formula & space group & system & theory & remark & result \\
\hline
La5PAs4 & Immm & (010) surface, 9.1 Å film & PET-OMat-S (machine-learned potential) & - & surface energy σ 0.56 J/m² \\
ScTaC2 & R-3m & - & r²SCAN & - & absorption cross section per particle volume (C_abs/V) for a small sphere immersed in water, 400 to 700 nm 16 μm²/μm³; absorption cross section per particle volume (C_abs/V) for a small sphere immersed in water, 700 to 1350 nm 6.5 μm²/μm³ \\
InGa2Al3P6 & P-4m2 & pressurized to 1.5 GPa & sX-LDA & - & calculated energy band gap 1.82 eV \\
Nb3Pt2N & P4_132 & - & r²SCAN & - & Nb 4d orbital occupancy per atom 4.0; band center ε_4d − E_F of occupied Nb states -2.78 eV; Pt 5d orbital occupancy per atom 8.8; band center ε_5d − E_F of occupied Pt states -3.90 eV; N 2p orbital occupancy per atom 4.0; band center ε_2p − E_F of occupied N states -5.40 eV \\
Sc4CuZnAl2 & R-3m & - & r²SCAN & - & ħω_p 3.32 eV; root-mean-square Fermi velocity 3.50 ×10⁵ m/s; ρ_0 × λ 17.2 ×10⁻¹⁶ Ω m²; minimum plasma energy ħω_p 3.29 eV; max. plasma freq. 3.36 eV; ρλ product along the best axis 17.1 ×10⁻¹⁶ Ω m² \\
MnFeGe & P-3m1 & dilute Sb solute & r²SCAN & it replaces Ge & enthalpy of solution at saturation 0.86 eV; solute misfit volume 9.6 Å³ per solute atom \\
V5MoFe4 & P4/mmm & - & r²SCAN & - & molybdenum electric field gradient (V_zz) 5.19 ×10²¹ V/m²; quadrupole asymmetry parameter for molybdenum 0.00; Mo quadrupolar coupling magnitude 2.76 MHz; highest nuclear quadrupole resonance frequency of molybdenum 0.828 MHz \\
Pd12CuAl3 & P4/mmm & - & r²SCAN & - & unscreened free-carrier plasma energy ħω_p 4.22 eV; smallest principal Drude plasma energy ħω_p 3.94 eV; −ε_1/ε_2 at 633 nm 0.37; fraction of incident sunlight absorbed by an opaque specimen 33 %; daylight transmittance of a 10 nm film 22 %; spectral extent of optical hyperbolicity 0.00 eV \\
VW2Mo2(001) surface & C2/m & - & r²SCAN & - & surface energy σ 3.64 J/m² \\
Cu5Al4 & I4/mmm & uniaxial [100] strain of -1% & WC & - & D(E) averaged from about 0.2 eV below to about 0.2 eV above E_F 0.327 states/eV per atom \\
RaLa2Br8 & C2/m & - & r2SCAN+rVV10 & - & La 5d orbital occupancy per atom 1.6; La 4f orbital occupancy per atom 0.2; centre of gravity of the occupied La 4f states with respect to the top of the valence band -1.27 eV; Br 4p orbital occupancy per atom 5.5; centre of gravity of the occupied Br 4p states with respect to the top of the valence band -1.61 eV \\
pyrite CoS2(110) surface & - & - & r2SCAN+rVV10 & - & work function φ 5.48 eV \\
C16H16O2S & P-1 & - & HSE & - & calculated smallest direct gap 3.49 eV; calculated band-gap energy (incl. SOC) 3.43 eV \\
ReCoB2 & Amm2 & - & MACE-MPA-0 (machine-learned potential) & - & lowest zone-center optical phonon frequency (negative if imaginary) 113.7 cm^-1 \\
Mn4Co8Pb3Si & R-3m & - & PET-OMat-S (machine-learned potential) & - & incompressibility 157 GPa \\
Mo2W3Al & Cm & - & r²SCAN & - & average distance d_avg from Mo to the 8 nearest atoms 2.714 Å; average distance d_avg from W to the 8 nearest atoms 2.724 Å \\